Crystal, Symmetry, System, Theory, Remark, Result
Hf3Se8Te2Ti2, -, freestanding sheet, DFT-LDA, -, work function Φ 5.40 eV
Ir3NiRh2, #15, -, r2SCAN meta-GGA, -, magnitude of ms(Ni) with SOC 0.73 μB; magnitude of ms(Rh) with SOC 0.19 μB; total ms (with SOC) 1.36 μB per formula unit
Ta(100)/single-layer PtSe2 contact, -, -, r²SCAN+rVV10, the sheet didn't stay whole, unrelaxed interfacial cleavage energy 4.58 J m⁻²; monolayer–substrate separation 1.91 Å; WF of the contact 3.96 eV; sheet-induced vacuum level shift 1.27 eV
CuF4Li, #14, -, r2SCAN meta-GGA, -, minimum Cu–F interatomic distance 1.77 Å; minimum Li–F interatomic distance 1.95 Å
GeHfO6Sr2(100) surface, #123, "HfGeO4 termination above Sr2O2, from the bulk band edges", r2SCAN meta-GGA, -, conduction band minimum below the vacuum level 3.51 eV
AlBa6Sb2, #189, -, r²SCAN+rVV10, -, ⟨q_Bader⟩(Ba) 1.02 e; ⟨q_Bader⟩(Al) -2.21 e; ⟨q_Bader⟩(Sb) -1.95 e
hcp Al, -, uniaxial strain ∥ [0001]: -1.6%, MS2, -, DOS within ~0.2 eV of EF 0.406 states/eV per atom; average band velocity magnitude at EF 15.22 10⁵ m/s; axial stress under uniaxial loading (tensile positive) -1.958 GPa
Al2S3, #9, -, r2SCAN meta-GGA, without LO-TO splitting, top zone-centre optical mode 507 cm⁻¹
PTe5Y6, #12, -, r²SCAN+rVV10, -, ⟨q_Bader⟩(Y) 1.65 e; ⟨q_Bader⟩(P) -2.45 e; ⟨q_Bader⟩(Te) -1.49 e
Ca2BiSbO6, R-3, -, r2SCAN meta-GGA, -, slope of Eg versus pressure 33.6 meV/GPa; calculated slope of Eg versus the natural logarithm of volume -4.31 eV; bulk modulus −V(∂P/∂V) 128 GPa
thortveitite-type O7Sc2Si2, -, "Si vacancy (V_Si), at the defect's most favorable μ limit", r²SCAN with HSE06 band edges, further charges may be stable, defect formation enthalpy with the Fermi energy at midgap 6.20 eV
Pb4SeTe3, #65, "neutral Pb-on-Te antisite (Pb_Te) (site 2 of 2), 32-atom supercell, referenced to the pure elements", SevenNet-l3i5 (machine-learned potential), -, E_form 1.63 eV